With r²SCAN, we obtain for Pb4Zr3TiO12 (I4mm, #107) a Pb 6s orbital occupancy per atom of 1.8, a DOS-weighted average of E − E_VBM over occupied Pb 6s states of -5.70 eV, a Pb 6p orbital occupancy per atom of 0.9, a DOS-weighted average of E − E_VBM over occupied Pb 6p states of -3.07 eV, a Zr 4d orbital occupancy per atom of 1.8 and a DOS-weighted average of E − E_VBM over occupied Zr 4d states of -3.38 eV.